YFe2Sn2 (I4/mmm), on the lattice of YPd2Sn2; SCAN; density of states within about 0.2 eV of the Fermi level: 0.718 states/eV per atom; spin polarisation near the Fermi level: -55.69 %; largest spin moment on one atom: 2.907 μB
Li$_{8}$Zn (#139); GGA-PBEsol (remark: doubtful: the k-mesh, or the interpolation on it, may be too coarse); density of states within about 0.2 eV of the Fermi level: 0.413 states/eV per atom
VS (#62), biaxial ε$_{∥}$ = +0.5%, (001) plane; r²SCAN; density of states within about 0.2 eV of the Fermi level: 0.888 states/eV per atom; energy relative to the unstrained cell: 0.625 meV/atom; mean in-plane stress, positive in tension: 1.241 GPa
Ir$_{2}$CoNi, (100) film, approximately 7 Å thick, with Ru on the outermost Co sites; GGA-PBEsol; density of states within about 0.2 eV of the Fermi level: 1.609 states/eV per atom; spin polarisation near the Fermi level: -13.86 %; largest spin moment on one atom: 1.067 μB
HfZrSbAs (P-3m1); r²SCAN; density of states within about 0.2 eV of the Fermi level: 0.257 states/eV per atom
Ca$_{2}$Mo$_{2}$NO$_{5}$ (#123), cell parameters taken from Sr$_{2}$Mo$_{2}$NO$_{5}$; r²SCAN; density of states within about 0.2 eV of the Fermi level: 0.246 states/eV per atom
NiAuIn$_{4}$ (#123); WC; density of states within about 0.2 eV of the Fermi level: 0.379 states/eV per atom
SrPdTe (P-6m2); r²SCAN; density of states within about 0.2 eV of the Fermi level: 0.043 states/eV per atom
TaWAu$_{8}$ (#65); HSE03; density of states within about 0.2 eV of the Fermi level: 0.366 states/eV per atom
LaCu$_{2}$Al (#166); MS0; density of states within about 0.2 eV of the Fermi level: 0.733 states/eV per atom; mean Fermi velocity: 3.930 10⁵ m/s
LaCu$_{2}$P$_{2}$, (10-11) film, slab thickness of about 12 Å, indexed in the ordered cell, La atoms nearest the surface replaced with Gd; r²SCAN; density of states within about 0.2 eV of the Fermi level: 0.532 states/eV per atom; spin polarisation near the Fermi level: -1.89 %; largest spin moment on one atom: 6.809 μB
LiRuPdIn (#216); r²SCAN; density of states within about 0.2 eV of the Fermi level: 0.742 states/eV per atom; mean Fermi velocity: 4.496 10⁵ m/s
TiTaMo$_{3}$ (#42); N12; density of states within about 0.2 eV of the Fermi level: 0.964 states/eV per atom
CaMgZn$_{2}$Al$_{2}$ (#164); WC; density of states within about 0.2 eV of the Fermi level: 0.391 states/eV per atom
ScZr$_{4}$TiGe$_{4}$ (#83); GGA-PBEsol; density of states within about 0.2 eV of the Fermi level: 0.965 states/eV per atom; shear modulus (Hill average): 81.86 GPa; Young's modulus (Hill average): 202.8 GPa; elastic constant C11: 230.5 GPa; elastic constant C12: 73.91 GPa; elastic constant C13: 88.49 GPa
Mg2Sc6O (Fm-3m), -4.5% biaxial strain in the (110) plane; DFT-LDA; density of states within about 0.2 eV of the Fermi level: 1.149 states/eV per atom